Simulation summary

- Im-3m Ta(100) on P21 HfZrO4(001) [ferroelectric hafnia (100)]: r²SCAN+rVV10 with HSE06 band edges (remark: this method failed a lab check: a barrier's change between two metals on one substrate) electron barrier height 1.23 eV, hole barrier height 4.49 eV
- rubidium iron feldspar (RbFeSi3O8): r²SCAN+U volume 15.1 A^3/atom
- B7N4P3 (I-4m2): r2SCAN ΔHf -0.54 eV per atom
- Ca2SnO4 (Pbam): Boltzmann equation in the hybrid HSE06 fractional contribution of the wave-like channel to κph at T = 300 K (BTE, HSE06 force constants) 3.75 %, ratio of maximum to minimum directional lattice thermal conductivity at 300 K from the Boltzmann transport equation with HSE06 1.99, κL along the lowest-κ direction at 300 K (HSE06, BTE) 7.96 W/(m K), mean relative phonon linewidth at 300 K (BTE, HSE06) 1.57 %, mean phonon thermal conductivity at 300 K from Boltzmann transport with the HSE06 hybrid functional 10.67 W/(m K), average lattice thermal conductivity at 300 K for a grain size of 20 nm (HSE06) 4.68 W/(m K)
- Y2MnAlC (P4/mmm): r2SCAN unscreened plasma energy of the conduction electrons 3.06 eV, smallest eigenvalue of the unscreened plasma frequency tensor 2.60 eV, position of the lowest plasmon resonance 14.17 eV, solar absorptance of an opaque sample 49 %, visible light transmittance of a 10 nm film 24 %, spectral width of the hyperbolic regime 0.00 eV
- C12H12BN8Tl (P-1): r²SCAN+rVV10 rigidity modulus 7.1 GPa, modulus of elasticity in tension 18.1 GPa, Poisson's ratio (μ) 0.28, density 2.32 g/cm³, bulk modulus (K) 13.5 GPa, Ranganathan–Ostoja-Starzewski anisotropy index 0.81
- LaRh3B2 (P6/mmm): r2SCAN maximum phonon energy 76 meV
- Co3InC (Pm-3m): PBEsol+DMFT max. long-lived d moment (PM state) 0.316 Bohr magnetons, maximum equal-time d-shell moment 1.446 Bohr magnetons, quasiparticle mass enhancement 1/Z 1.765
- NdBi2O4I (P4/mmm): r²SCAN shifted to the HSE06 gap (remark: 4f levels left out) theoretical absorption edge offset above Eg 0.48 eV, optical absorption edge at 10 μm⁻¹ (direct transitions only) 3.43 eV, coefficient of direct absorption for 589 nm light 0.00 per μm, ideal PCE at 0.5 μm absorber thickness (direct transitions only) 9.1 %
- Nb6Mo5Ge (Immm): r2SCAN 4d orbital population per Nb atom (occupied states) 4.2, occupied Nb 4d band centre relative to EF -2.29 eV, 4d orbital population per Mo atom (occupied states) 5.3, occupied Mo 4d band centre relative to EF -2.15 eV, 4s orbital population per Ge atom (occupied states) 1.3, occupied Ge 4s band centre relative to EF -9.52 eV
- LaBrClF (R3m): r²SCAN+rVV10 formation energy relative to the convex hull 25 meV atom⁻¹, cohesive energy of the solid 5.21 eV per atom, density 4.48 g/cm³
- FeAuO4 (I4_1md): r²SCAN+U single-axis rms displacement u_rms (Fe, 0 K) 0.038 angstrom, single-axis rms displacement u_rms (Au, 0 K) 0.024 angstrom, single-axis rms displacement u_rms (O, 0 K) 0.056 angstrom